First-principles data

crystal; symmetry; case; functional; result
baddeleyite (ZrO₂); -; Y_Zr–C_O; r2SCAN; "binding energy (positive if they attract) (C_O(+3) + Y_Zr(-1) → C_O–Y_Zr(+2)) 0.87 eV; binding energy (positive if they attract) (C_O(+1) + Y_Zr(-1) → C_O–Y_Zr(0)) 0.37 eV; binding energy (positive if they attract) (C_O(0) + Y_Zr(-1) → C_O–Y_Zr(-1)) 0.16 eV; binding energy (positive if they attract) (C_O(-2) + Y_Zr(-1) → C_O–Y_Zr(-3)) -0.78 eV"
triclinic C₁₃H₁₁BrO₅; #2; -; r2SCAN+rVV10; electron effective mass 2.90 electron masses
monoclinic Cr₃Mo₂WB₆; #5; -; MACE-MPA-0 (machine-learned potential); lowest optical phonon at the zone centre (negative if imaginary) 162.2 cm⁻¹
monoclinic CsLiBaI₄; #11; -; r2SCAN+rVV10; "field gradient Vzz (Cs) -3.13 ×10²¹ V/m²; field gradient's asymmetry (Cs) 0.45; quadrupole coupling size (Cs) 0.260 MHz; highest NQR line (Cs) 0.055 MHz; field gradient Vzz (Li) -0.027 ×10²¹ V/m²; field gradient's asymmetry (Li) 0.31"